Calculated properties

SrSnF6 (space group P312) (+1.8% shear strain between [11-20] and [1-100]) was studied in r2SCAN+D3(BJ)-ATM, where its lowest ω_opt(Γ) (< 0 if imaginary) equals 49.87 cm⁻¹, its mean clamped-ion dielectric constant equals 1.991 and its long-wavelength refractive index n_∞ averaged over polarisation directions equals 1.411.

V2O3F3 (space group P1) was studied in r2SCAN+U, where its hole mass along an axis tilted 26° from [01−1] equals 16 m_0.

Within r²SCAN, Zn4AuRh (space group Immm) is found to have an unscreened Drude ħω_p of 5.20 eV, a minimum unscreened plasma energy over polarizations of 4.19 eV, a lowest-energy plasmon of 14.11 eV, a LSPR quality factor −ε′/ε″ (λ = 633 nm) of 0.20 and a solar absorptance α_s (opaque) of 40 %.

Within r²SCAN, Ca3MoO6 (space group P21/c) (remark: without LO-TO splitting) is found to have a highest-frequency Γ mode without LO–TO splitting of 780 cm⁻¹.

Au15Pt (space group P-6m2) was studied in r²SCAN, where its E_form equals 0.01 eV per atom.

Ca3Ga3Si2 (space group Cmcm) was studied in r²SCAN, where its abs. cross section per particle volume (small sphere in water, 400–700 nm) equals 13 μm²/μm³ and its abs. cross section per particle volume (small sphere in water, 700–1350 nm) equals 6.0 μm²/μm³.

Y(0001) on YF3(010) (β-YF3 structure) was studied in r2SCAN+rVV10 with HSE06 band edges, where its electron injection barrier equals 2.62 eV.

A N(O)-N(O) pair in rutile germanium dioxide (space group P4_2/mnm) was studied in HSE, where its net spin moment at charge +3 equals 1 μ_B, its net spin moment at charge +2 equals 0 μ_B, its net spin moment at charge 0 equals 2 μ_B, its net spin moment at charge -1 equals 1 μ_B and its net spin moment at charge -2 equals 0 μ_B.